SevenNet-0 (machine-learned potential) predicts that MgSc2GeO6 (R3) has a formation energy of -2.84 eV per atom. DFT-PBEsol gives HfZrFe7 (Cm) a net magnetic moment of 1.44 μB per atom. DFT (r2SCAN) predicts that Ca2ScTaO6 (P4/mmm) has a lowest optical phonon at the zone centre (negative if imaginary) of -224.8 cm⁻¹. DFT-PBEsol predicts that hexagonal Fe2Ni7 (P-62m) (+1.2% biaxial strain in the (10-10) plane) has a density of states within about 0.2 eV of the Fermi level of 0.936 states/eV per atom, a spin polarisation near the Fermi level of -62.57 %, a largest spin moment on one atom of 2.650 μB, an energy relative to the unstrained cell of 3.411 meV/atom and a mean in-plane stress, positive in tension of 4.175 GPa. hybrid DFT (HSE06) gives monoclinic Cr2Se6SnTl2 (C2/m) a calculated least direct gap of 0.97 eV. r2SCAN with HSE06 band edges predicts that Rb vacancy in Rb2Li2SiO4 (P-1) (site 2i at 0.03 0.15 0.27) (remark: further charges may be stable) has an emission width at 300 K (electron capture at charge 0) of 0.75 eV. DFT (r2SCAN) gives GdIn (Pmmm) a plasma frequency of 3.73 eV, a rms Fermi velocity of 4.89 ×10⁵ m/s, a resistivity times mean free path of 19.9 ×10⁻¹⁶ Ω m², a lowest plasma frequency of 2.35 eV, a highest plasma frequency of 4.34 eV and a resistivity times mean free path along best axis of 14.6 ×10⁻¹⁶ Ω m². DFT (r2SCAN) gives orthorhombic As2Ca3Rh2 (Pbcm) a field gradient Vzz (Rh) of 13.5 ×10²¹ V/m² and a field gradient's asymmetry (Rh) of 0.39.